Computed values

Crystal & Space group & Case & Method & Remark & Result & experimental value \\
\hline
tetragonal FeAuNi & I4mm, #107 & - & HSE06 & - & softest optical mode frequency at q = 0 (negative if unstable) 92.75 cm-1 & - \\
TaO(PO4) & Pnma & - & r2SCAN & - & elastic constant C$_{44}$ 87.5 GPa; elastic constant C$_{55}$ 66.4 GPa; elastic constant C$_{66}$ 47.9 GPa & - \\
MgY$_{2}$Sc & - & (110) surface slab, about 7 Å thick & HSE06 & - & calculated VBM–CBM gap 0.0 eV & - \\
tetragonal Cs$_{2}$SrMgAs$_{2}$ & P$\bar{4}$m2, #115 & - & HSE06 & - & calculated smallest direct gap 1.88 eV; calculated band gap with SOC 1.66 eV & - \\
orthorhombic Ba$_{2}$Y$_{2}$CuPtO$_{8}$ & Pnma, #62 & - & r2SCAN & - & energy above the convex hull 0.0 meV atom⁻¹; atomization energy per atom 5.74 eV per atom; density ρ 7.19 g/cm3; ΔE$_{f}$ with SOC -2.562 eV per atom & - \\
tetragonal Fe$_{6}$AlSn & P4/mmm, #123 & - & r2SCAN & - & interband ε$_{2}$ at 0.5 eV 50; interband ε$_{2}$ at 0.75 eV 30; interband ε$_{2}$ at 1 eV 18; interband ε$_{2}$ at 1.25 eV 19; interband ε$_{2}$ at 1.5 eV 17; interband ε$_{2}$ at 2 eV 15 & - \\
rhombohedral Ag$_{2}$HfI$_{6}$ & R$\bar{3}$, #148 & - & PET-OMat-S+D3(BJ) (machine-learned potential) & - & polycrystalline shear modulus in the Voigt-Reuss-Hill approximation 7.94 GPa; Hill-averaged Young's modulus 20.80 GPa; elastic constant C$_{11}$ 34.65 GPa; elastic constant C$_{12}$ 18.27 GPa; elastic constant C$_{13}$ 9.76 GPa; elastic constant C$_{33}$ 24.40 GPa & - \\
Rb3PoF & Pm-3m & - & r2SCAN & - & incompressibility 19 GPa & - \\
MgTiF5 & C2/c & - & r2SCAN+U & - & magnitude of the Ti quadrupole coupling constant 27.8 MHz; highest pure quadrupole resonance frequency of titanium 5.54 MHz & - \\
LiVO3 & P21/c & - & r2SCAN+rVV10 & - & incompressibility 49 GPa & - \\
monoclinic Rb$_{7}$Li$_{5}$Cd$_{3}$Mn$_{2}$Fe$_{2}$Se$_{14}$ & Cm, #8 & - & HSE06 & - & calculated smallest direct gap 1.87 eV & - \\
hexagonal Bi$_{3}$(TeO$_{6}$)(BO$_{3}$) & P6$_{3}$, #173 & oxygen vacancy ($\mathrm{V_{O}}$), site 6c at 0.21 0.75 0.34, in the growth that favours it most & r2SCAN with HSE06 band edges & further charges may be stable & formation energy ΔE$_{f}$ with the Fermi level at the center of the bandgap 0.96 eV & - \\
triclinic TaNbW$_{2}$Mo$_{8}$ & P$\bar{1}$, #2 & - & PET-OMAD-S (machine-learned potential) & - & volume 16 Å3/atom & - \\
monoclinic CsKMoO$_{4}$ & P2$_{1}$/m, #11 & - & r2SCAN & - & m$_{h}$* along b 9.0 mₑ & - \\
hexagonal Ti$_{4}$AuC$_{2}$Sb & P$\bar{6}$m2, #187 & - & PET-OMat-S (machine-learned potential) & - & softest optical mode frequency at q = 0 (negative if unstable) 65.16 cm-1 & - \\
Hf3Si5C8 & P3m1 & on the lattice of Ti3Si5C8 & HSE06 & - & calculated smallest valence-to-conduction band gap at the same k-point 1.206 eV & - \\
trigonal BaCuO$_{6}$I & P$\bar{3}$1c, #163 & - & r2SCAN & - & energy relative to the ordered P312 structure -0.209 meV atom⁻¹ & - \\
amorphous Zn54Ga23In23 oxide & - & - & r2SCAN+rVV10 & a learned potential made the glass & density ρ 5.74 g/cm3 & - \\
monoclinic InGa$_{3}$P$_{2}$Sb$_{2}$ & C2, #5 & - & SG4 & - & calculated VBM–CBM gap 0.5 eV & - \\
monoclinic ThSe$_{2}$Cl$_{2}$ & C2/m, #12 & - & r2SCAN+rVV10 & - & valence band DOS mass 5.1 mₑ; valence band effective density of states N$_{v}$ at 300 K 2.9e+20 cm^-3; energy separation ΔE to the next valence band 0.58 eV & - \\
La6CO5 & C2/m & (010) surface, 10.9 Å film & r2SCAN & - & E$_{vac}$ − E$_{F}$ 2.7 eV & - \\
a-Sb$_{0.37}$Te$_{0.55}$Se$_{0.08}$ & - & - & r2SCAN+rVV10 & a learned potential made the glass; this method failed its lab check; its conductivities tend to be low & κ$_{AF}$(300 K) 0.169 W m-1 K-1; α(300 K) 0.145 mm²/s & - \\
Zr2NiIr3Si4 & P-4m2 & - & r2SCAN & - & perceptual lightness L* 75; CIE a* 4; b* (CIELAB color) -1; C* 4 & - \\
rhombohedral Ni$_{3}$S$_{2}$ & - & - & PBEsol & - & heat of formation -0.5 eV per atom & formation enthalpy = -48.5 kcal/mol (heazlewoodite) \\
orthorhombic AlS & Pnnm, #58 & - & r2SCAN & - & magnitude of the S quadrupole coupling constant 14.0 MHz; highest pure quadrupole resonance frequency of sulfur 7.03 MHz & - \\
monoclinic CoAs$_{2}$ & P2$_{1}$/c, #14 & - & r2SCAN & without LO-TO splitting & maximum zone-center phonon frequency (no LO-TO splitting) 323 cm-1 & - \\
tetragonal IrAl$_{3}$ & P4$_{2}$/mnm, #136 & - & r2SCAN & - & reflectivity for light of wavelength 450 nm 55 %; reflectivity for light of wavelength 550 nm 52 %; reflectivity for light of wavelength 633 nm 53 %; reflectivity for light of wavelength 650 nm 53 % & - \\
tetragonal BeCdSn$_{2}$Bi$_{4}$ & I$\bar{4}$, #82 & - & r2SCAN+SOC & - & calculated VBM–CBM gap 0.0 eV & - \\
trigonal SrGe$_{2}$Te$_{3}$ & P$\bar{3}$m1, #164 & - & r2SCAN & - & softest optical mode frequency at q = 0 (negative if unstable) -64.62 cm-1 & - \\
tetragonal Co$_{2}$CuGe & I4/mmm, #139 & - & r2SCAN & metallic, and in good metals electrons carry most of the heat & Pugh ratio (K/G) 2.17; longitudinal wave velocity 5.46 km/s; transverse sound velocity 2.92 km/s; average sound speed v$_{avg}$ 3.26 km/s; Debye temperature 432 K; lower limit of lattice thermal conductivity 1.2 W m-1 K-1 & - \\
cubic Mg$_{6}$ZrS$_{8}$ & Fm$\bar{3}$m, #225 & - & r2SCAN & - & energy separation ΔE to the next valence band 0.00 eV & - \\
orthorhombic Ga$_{5}$As$_{2}$PS$_{3}$ & Pmm2, #25 & - & r2SCAN & - & α$_{e}$ 0.336; electron polaron binding energy E$_{p}$ 11 meV; electron effective mass including polaronic renormalisation 0.19 mₑ; average LO phonon energy 34 meV & - \\